At the r2SCAN+rVV10 level, the lead bismuth telluride Pb$_3$BiTe$_4$ (Pm$\bar{3}$m) shows a density of 8.17 g/cm³, an energy above competing phases of 55 meV/atom, a cohesive energy of 3.10 eV/atom and a states at Fermi level of 0.39 per eV per atom. At the r2SCAN level, the lithium nickel germanide Li$_3$Ni$_4$Ge$_2$ (P$\bar{3}$m1) shows a density of 6.51 g/cm³, an energy above competing phases of 26 meV/atom, a cohesive energy of 3.74 eV/atom and a states at Fermi level of 0.41 per eV per atom. According to r2SCAN, AlHfBO5 (P212121) has a density of 6.08 g/cm³, an energy above competing phases of 148 meV/atom and a cohesive energy of 6.92 eV/atom. According to r2SCAN, the nickel beryllium boride Ni$_5$BeB$_2$ (I4/mcm) has a density of 7.71 g/cm³, an energy above competing phases of 47 meV/atom, a cohesive energy of 5.22 eV/atom and a states at Fermi level of 0.47 per eV per atom. At the r2SCAN level, Al$_3$As$_9$Be$_6$Ca$_2$Mg (P6$_3$) shows a density of 3.85 g/cm³ and a cohesive energy of 3.68 eV/atom. At the r2SCAN level, amorphous B$_{11}$Co$_{56}$P$_{21}$Zr$_{12}$ (remark: a learned potential made the glass) shows a density of 7.32 g/cm³. At the r2SCAN level, the lanthanum chromium nitride La$_2$CrN$_4$ (Pnma) shows a density of 6.28 g/cm³. At the r2SCAN level, the platinum indium silicide PtInSi$_2$ (P2$_1$/m) shows a density of 7.87 g/cm³, an energy above competing phases of 47 meV/atom, a cohesive energy of 4.71 eV/atom and a states at Fermi level of 0.23 per eV per atom. At the r2SCAN level, the molybdenum nitride Mo$_3$N$_4$ (Pbcn) shows a density of 7.64 g/cm³, a cohesive energy of 5.64 eV/atom and a states at Fermi level of 0.051 per eV per atom. According to r2SCAN, Al$_2$AsBi$_3$GaIn (Pmm2) has a density of 6.29 g/cm³, an energy above competing phases of 69 meV/atom, a cohesive energy of 2.88 eV/atom and a states at Fermi level of 0.01 per eV per atom. At the r2SCAN level, the copper zirconium oxide Cu$_4$ZrO$_4$ (R$\bar{3}$m) shows a density of 6.45 g/cm³, an energy above competing phases of 288 meV/atom, a cohesive energy of 4.93 eV/atom and a states at Fermi level of 0.16 per eV per atom. According to r2SCAN, the yttrium copper antimonide YCuSb$_2$ (P4/nmm) has a density of 7.19 g/cm³. At the r2SCAN level, ScInAl2O6 (P21/m) shows a density of 4.47 g/cm³, an energy above competing phases of 35 meV/atom and a cohesive energy of 6.10 eV/atom. At the r2SCAN+rVV10 level, (NH$_4$)$_2$Mg$_3$(SO$_4$)$_3$(OH)$_2$·2H$_2$O (Cmc2$_1$) shows a density of 2.37 g/cm³, an energy above competing phases of -4 meV/atom and a cohesive energy of 4.19 eV/atom. According to r2SCAN+rVV10, C$_6$Ni$_2$O$_9$P$_2$ (P$\bar{4}$3m) has a density of 1.94 g/cm³, an energy above competing phases of 454 meV/atom and a cohesive energy of 5.62 eV/atom. According to r2SCAN+rVV10, intermetallic Ba$_4$Sn$_9$Bi$_3$ (P6$_3$/mmc) has a density of 7.23 g/cm³, an energy above competing phases of 13 meV/atom, a cohesive energy of 3.54 eV/atom and a states at Fermi level of 0.43 per eV per atom. According to r2SCAN+rVV10, the cesium scandium chloride CsSc$_2$Cl$_7$ (P2$_1$/m) has a density of 2.83 g/cm³, an energy above competing phases of 19 meV/atom and a cohesive energy of 4.35 eV/atom. According to r2SCAN, amorphous Co$_{82}$Zr$_{18}$ (remark: a learned potential made the glass) has a density of 8.36 g/cm³. According to PBEsol, Tl₂NaLaF₆ (#87) has a density of 6.272 g/cm³, a mean distance to the nearest neighbour of 2.400 Å, a lattice constant a of 6.280 Å, a lattice constant c of 9.193 Å and a mean distance from the Tl site to its 8 nearest neighbours of 2.970 Å. According to r2SCAN+rVV10, amorphous Y$_{0.51}$Zr$_{0.29}$Lu$_{0.12}$Ti$_{0.08}$O$_{1.685}$ (remark: a learned potential made the glass) has a density of 5.69 g/cm³. According to r2SCAN, the sodium uranium nitride Na$_3$UN$_3$ (I4/mcm) has a density of 5.64 g/cm³, an energy above competing phases of 16 meV/atom and a cohesive energy of 4.04 eV/atom. At the r2SCAN level, the yttrium iridium hydride YIrH$_6$ (F$\bar{4}$3m) shows a density of 5.94 g/cm³, an energy above competing phases of -103 meV/atom and a cohesive energy of 3.74 eV/atom. At the r2SCAN level, LaPd2VO6 (Pnma) shows a density of 5.78 g/cm³, an energy above competing phases of 197 meV/atom and a cohesive energy of 5.39 eV/atom. According to r2SCAN, the scandium tantalum germanide ScTa$_6$Ge (Cmcm) has a density of 13.58 g/cm³, an energy above competing phases of 71 meV/atom, a cohesive energy of 7.14 eV/atom and a states at Fermi level of 1.05 per eV per atom.